Calculated properties

r²SCAN+rVV10 predicts that P63mc BeO(11-20) on Fm-3m ZrN(100) (remark: this method missed its lab check) has a high-frequency relative permittivity ε_∞ of the film normal to the interface of 2.95. r²SCAN+rVV10 predicts that P41212 SiO2(001) on Fm-3m Cu(100) (remark: this method missed its lab check) has a high-frequency relative permittivity ε_∞ of the film normal to the interface of 2.25.